r2SCAN+rVV10 gives Au2 Ba1 Ge1 S4 (#23) a unit cell volume (Z = 2) of 394.1 Å³ and a volume per atom of 24.63 Å³.

PBE predicts that Nb1 Ni8 (#139) has a unit cell volume (18 atoms) of 207.5 Å³.

r2SCAN predicts that Cu2 K1 Na1 S2 (#44) has a cell volume of 475.5 Å³ and a number of atoms in the cell of 24.

PET-MAD-S 1.6 (machine-learned potential) gives Ca1 F6 Sn1 (#225) a volume of the unit cell (32 atoms) of 599.7 Å³.

r2SCAN predicts that O2 S3 Sb2 Sr2 (#15) has a cell volume (36 atoms) of 844.6 Å³.

r2SCAN predicts that Pt5 Ti3 (#10) has a unit cell volume (8 atoms) of 122.0 Å³.

HSE06 predicts that Ag2 Al5 Cu2 Rh1 (#8) has a cell volume (20 atoms) of 310.6 Å³.

r2SCAN gives Cu5 Zn4 (#139) a unit cell volume (Z = 2) of 222.1 Å³.

HSEsol gives Al2 Se5 Zn2 (#5) a unit cell volume of 420.5 Å³, a number of formula units Z of 2 and a volume per atom of 23.36 Å³.

r2SCAN gives Ge2 W1 (#139) a unit cell volume (6 atoms) of 90.36 Å³.

PBEsol predicts that Co1 Rh1 Ti4 (#123) has a unit-cell volume of 85.55 Å³ and a number of atoms in the cell of 6.

r2SCAN gives Ca1 Ge1 O3 (#148) a conventional cell volume (hexagonal axes) of 347.4 Å³, a number of formula units Z of 6 and a volume per atom of 11.58 Å³.